Calculated properties

## trigonal NaLiZnS2 [P3m1, trigonal]
r²SCAN results
ρ_calc: 2.91 g/cm³
E_hull (compound itself excluded from the hull): -14 meV/atom
cohesion energy: 3.26 eV atom⁻¹
measured: NaLiZnS2 (P-3m1): density = 2.885 g/cm³ (calculated from X-ray cell)

## MnCoAl2 [I4/mmm]
r²SCAN results
atomic volume: 12.5 Å3/atom

## Na3Sc3HfO8 [R-3m]
r2SCAN shifted to the HSE06 gap results
photon energy at which the direct absorption coefficient reaches 1 μm⁻¹: 6.33 eV
calculated excess of the optical onset over the energy gap: 0.56 eV
photon energy at which the direct absorption coefficient reaches 10 μm⁻¹: 6.54 eV
coefficient of direct absorption for 589 nm light: 0.00 per μm
theoretical maximum power conversion efficiency of a 0.5 μm thick solar cell from direct absorption: 0.0 %

## NiZn2Al6 [P-62m]
r²SCAN results
DOS at the Fermi level: 0.25 per eV per atom

## tetragonal K2TiCl5 [P4/mmm, tetragonal]
MACE-MPA-0 (machine-learned potential) results
GH: 4.63 GPa
VRH-averaged elastic modulus E: 12.62 GPa
elastic stiffness constant C11: 30.11 GPa
elastic stiffness constant C12: 2.16 GPa
elastic stiffness constant C13: 7.43 GPa
elastic stiffness constant C33: 51.93 GPa

## hexagonal BaNiO3 [P6_3cm, hexagonal], temperature: 300
Boltzmann equation in r2SCAN results
average κL at 300 K (BTE, r2SCAN): 13.98 W m-1 K-1
r2SCAN phonon thermal conductivity κph in the direction of poorest heat conduction at 300 K: 2.62 W m-1 K-1
r2SCAN anisotropy ratio (max/min) of the lattice thermal conductivity κL at 300 K: 14.0
mean relative phonon linewidth at 300 K (r2SCAN): 1.5 %
relative coherence contribution to the lattice thermal conductivity at 300 K (BTE, r2SCAN): 6.12 %

## TiGe2O6 [C2/c], electrons
HSE06+SOC results
Seebeck coefficient (1e+18 cm⁻³ doping, 300 K): -633 μV/K
Seebeck coefficient (1e+19 cm⁻³ doping, 300 K): -436 μV/K
Seebeck coefficient (1e+20 cm⁻³ doping, 300 K): -243 μV/K
Seebeck coefficient (1e+21 cm⁻³ doping, 300 K): -86 μV/K

## trigonal Hf2S [P-3m1, trigonal]
r²SCAN results
temperature coefficient of resistance (TCR) at 300 K: 0.36 % per K
electrical resistivity at 77 K: 3.8 uOhm cm
resistivity of a 8 nm nanowire along the most favorable of the three axes at 300 K: 36 uOhm cm
current-weighted electron mean free path at 300 K: 12 nm
Drude relaxation time at 300 K: 18 fs
electron thermal conductivity ke at 300 K (WF law): 32 W m-1 K-1

## FePd4Zn3 [P4/mmm]
r²SCAN results
atomic volume: 13.9 Å3/atom

## orthorhombic La2SbN [Pnma, orthorhombic]
r2SCAN+rVV10 results
number of 5d electrons per lanthanum atom in filled states: 1.7
DOS-weighted average of E − E_VBM over occupied La 5d states: -2.37 eV
number of 4f electrons per lanthanum atom in filled states: 0.2
DOS-weighted average of E − E_VBM over occupied La 4f states: -1.83 eV
number of 5s electrons per antimony atom in filled states: 1.6
DOS-weighted average of E − E_VBM over occupied Sb 5s states: -8.44 eV

## monoclinic Ba3IrO6 [C2/m, monoclinic], +2.4% biaxial (010) strain at constant perpendicular cell length
HSE06 results
remark: doubtful: two programs disagree under PBEsol
net magnetic moment μ: 0.30 Bohr magnetons per atom

## monoclinic Na2LaBiSe4 [P2/m, monoclinic]
AM05+SOC results
calculated electronic band gap: 1.29 eV

## triclinic TlSbS2
r2SCAN+rVV10 results
hole effective mass at 10° from [11−1]: 0.41 m_e
hole eff. mass (26° from bc-plane normal): 0.53 m_e
hole mass 13° off the (010) normal: 1.3 m_e

## interface between VSi2 and ZnS(110)
r2SCAN with HSE06 band edges results
remark: this method failed a lab check: a barrier's change between two contacts on one III–V crystal; this method failed a lab check: a barrier's change between two nitrides or other such compounds on Si or Ge
n-type Schottky barrier height: 1.80 eV
p-type Schottky barrier height: 1.56 eV

## PdInBi [Cmcm]
r2SCAN+rVV10 results
resistivity–mean free path product along the worst axis: 21.6 ×10⁻¹⁶ Ω m²

## double perovskite Sr2CoTeO6
r2SCAN+U results
magnitude of the Co spin magnetic moment with spin-orbit coupling: 2.61 μ_B